DFT results

With r2SCAN+rVV10, we obtain for monoclinic NaBiS2 (C2/m) a cell volume V (Z = 6) of 555.8 Å³ and a volume per atom of 23.16 Å³.
With r2SCAN+rVV10, we obtain for trigonal Ba3MnU2S9 (P-3m1) a volume of the unit cell (Z = 1) of 389.5 Å³.
Calculations on monoclinic MgHgTe2 (C2/m) with PET-MAD-S 1.6 (machine-learned potential) yield a unit cell volume of 249.6 Å³ and a number of formula units Z of 2.
With DFT-r2SCAN, we obtain for NbVSn2S6Se2 (Cm) a unit cell volume (Z = 2) of 559.8 Å³ and a volume per atom of 23.33 Å³.
With r2SCAN+rVV10, we obtain for RbKH2Br4 (I422) a unit cell volume (16 atoms) of 448.6 Å³.
Calculations on chalcopyrite CdSnP2 (I-42d) with DFT-r2SCAN yield a unit cell volume (16 atoms) of 408.3 Å³.
Calculations on orthorhombic ScMo5 (Cmmm) with HSE03+SOC yield a unit cell volume of 192.5 Å³, a number of formula units Z of 2 and a volume per atom of 16.04 Å³.
Calculations on tetragonal InBiV2O8 (I-4m2) with mBEEF yield a unit cell volume (Z = 2) of 320.1 Å³.
With DFT-PBEsol, we obtain for Ca2AgBiS4 (P2/m) a volume of the unit cell (8 atoms) of 177.2 Å³.
Calculations on monoclinic Zr3Ti2Al3 (C2) with DFT-r2SCAN yield a conventional cell volume of 300.0 Å³ and a number of atoms in the cell of 16.
With r2SCANh, we obtain for Ca16AuTi15O48 (P-1) a cell volume (80 atoms) of 891.2 Å³.
With DFT-r2SCAN, we obtain for orthorhombic Sc3MgO (Cmmm) a volume of the conventional unit cell of 365.2 Å³ and a number of atoms in the cell of 20.